First-principles data

SnMoS3Te [P3m1]; rev-vdW-DF2; formation enthalpy: -0.48 eV per atom
wurtzite beryllium oxide; r2SCAN; high-frequency dielectric constant ε∞: 2.95; lattice contribution to the permittivity ε_latt: 4.00; refraction index: 1.72; birefringence magnitude: 0.016; sub-gap reflectivity R: 0.070; electronic polarizability αe: 1.29 Å³ per formula unit [observed: electronic permittivity = 2.95 (square of refractive index), refractive index = 1.72 (hexagonal, at 589 nm), size of the birefringence = 0.014 (single crystal)]
La2GaTe [Cmcm]; r2SCAN+rVV10; Λ50 at 300 K (phonon BTE, r2SCAN): 23.3 nm; fractional four-phonon contribution to the inverse lifetime of heat-carrying phonons at 300 K from Boltzmann transport theory at the r2SCAN level: 10.9 %
Tl2Co3Br8 [C2/m]; r2SCAN+U+rVV10; net magnetization: 0.00 μ_B/atom
Pt3In [P6_3/mmc]; HSE06 (remark: doubtful: it includes the strain energy of another functional's geometry); formation enthalpy: -0.47 eV per atom
Fe2TcBr8 [C2/m]; r2SCAN+U+rVV10; antiferromagnetic-to-paramagnetic transition temperature: 55 K; mean-field transition temperature TMF: 131 K; TCW: -45 K; magnon band width: 33 meV; fastest spin-wave speed: 5.3 km/s; magnon velocity (minimum): 1.8 km/s
HgAl2 [Fm-3m]; PBEsol; lowest zone-centre optic mode frequency (negative when imaginary): 201.6 cm⁻¹
Ca2Pt3O8 [C2/m], at 600 K; r2SCAN; a-axis lattice thermal conductivity of a single 100 nm grain: 3.4 W m-1 K-1; intragrain lattice thermal conductivity along b for a grain size of 100 nm: 6.7 W m-1 K-1; κL along c in a single 100 nm grain: 7.1 W m-1 K-1
Rb3Mo2Cl9 [P6_3/mmc]; r2SCAN+U+rVV10 and HSE06; high-frequency dielectric constant ε∞: 3.03; lattice contribution to the permittivity ε_latt: 2.97; refraction index: 1.74; birefringence magnitude: 0.092; sub-gap reflectivity R: 0.073; electronic polarizability αe: 36.8 Å³ per formula unit
LaBi3Se6 [P2_1/m], H_i center, in the growth that favours it most; r2SCAN+rVV10 with HSE06 band edges; ΔHf (EF = E_VBM + Eg/2): 1.38 eV
PtCuAl2 [Fm-3m]; r2SCAN; average partial charge on platinum by Bader partitioning: -3.42 e; average partial charge on copper by Bader partitioning: -0.55 e; average partial charge on aluminum by Bader partitioning: 1.99 e
SrMgAsF [P4/nmm], (100) surface, ending in SrMgAsF over SrMgAsF, from the bulk band edges; HSE06; E_vac − E_CBM: 2.10 eV
CaRuFeSi2 [I-4m2], Mo_Fe center, 1 in 5; r2SCAN; N(E) within ~0.4 eV of EF: 0.706 states/eV per atom
K3LaBi2Te6 [C2/m]; r2SCAN+rVV10; Bi–Te nearest-neighbor distance: 3.16 Å; La–Te nearest-neighbor distance: 3.24 Å; K–Te nearest-neighbor distance: 3.47 Å
YInGa2S6 [C2/c]; r2SCAN; energy above hull (E_hull): 51 meV/atom; cohesive energy of the solid: 4.15 eV per atom; density ρ: 3.90 g/cm³
BaCoRhO6 [P1]; r2SCAN + SOC; μ_orb of Co (spins ∥ [0.74 −0.75 1]): 0.028 Bohr magnetons; μ_orb of Rh (spins ∥ [0.74 −0.75 1]): 0.010 Bohr magnetons; μ_orb of Co (spins ∥ [1 −0.96 −0.56]): 0.029 Bohr magnetons; μ_orb of Rh (spins ∥ [1 −0.96 −0.56]): 0.018 Bohr magnetons
Sn3TeSe8 [R-3m], at 300 K; r2SCAN+rVV10; phonon thermal conductivity along the a axis: 5.8 W m-1 K-1; κL along b: 5.8 W m-1 K-1; κph ∥ c: 1.2 W m-1 K-1
SrZrO3 [Pnma], Zr on Sr's site; r2SCAN with HSE06 band edges (remark: further charges may be stable); ZPL energy for hole capture by the +1 charge state: 4.74 eV; ⟨ħω⟩ (h⁺ capture, initial q = +1): 56 meV; lower bound on the HR factor for hole capture at charge +1: 19.2; ΔEb (classical, nonradiative hole capture, q = +1): 3.10 eV; emission peak energy for radiative hole capture in charge state +1: 3.66 eV
BaAl4S7 [Pmn2_1]; r2SCAN + SOC; valence-band spin-splitting energy: 0.00 meV; SOC-induced conduction-band spin splitting: 0.00 meV
hexagonal La2O3 [P-3m1], Ge on La's site next to interstitial H; HSE06 (remark: some electrons of Ge_La–H_i(-3) may be the host's own; the host may rearrange around Ge_La–H_i(-3)); spin magnetic moment in the -3 charge state: 1 Bohr magnetons
La2GaN3 [C2/c], conduction electrons; HSE06 + SOC; Seebeck coefficient at 900 K and a carrier concentration of 1e+18 cm⁻³: -704 μV/K; Seebeck coefficient at 900 K and a carrier concentration of 1e+19 cm⁻³: -506 μV/K; Seebeck coefficient at 900 K and a carrier concentration of 1e+20 cm⁻³: -311 μV/K; Seebeck coefficient at 900 K and a carrier concentration of 1e+21 cm⁻³: -137 μV/K
Zr2Ni3PtSi4 [P-4m2]; r2SCAN; Si 3p orbital occupancy per atom: 3.0; silicon 3p band centre (filled states only, Fermi level at zero): -4.57 eV
Cs2Cd2InAlTe6 [C2/c], temperature: 300; r2SCAN; LTC in the direction of easiest heat flow at 300 K from the phonon Boltzmann equation at the r2SCAN level: 0.33 W m-1 K-1; isotropic average of the lattice thermal conductivity tensor at 300 K without isotopic disorder (phonon Boltzmann equation, r2SCAN meta-GGA): 0.28 W m-1 K-1; fractional four-phonon contribution to the inverse lifetime of heat-carrying phonons at 300 K from Boltzmann transport theory at the r2SCAN level: 30.1 %; Λ50 at 300 K (phonon BTE, r2SCAN): 3.0 nm; κL along a at 300 K (BTE, r2SCAN): 0.33 W m-1 K-1; κ_lat,b (300 K, BTE, r2SCAN): 0.31 W m-1 K-1
Cd5HgS4Te2 [P1]; PBEsol (remark: doubtful: the gap is so narrow that the bands may be inverted); orientationally averaged effective hole mass (harmonic average): 0.107 m_e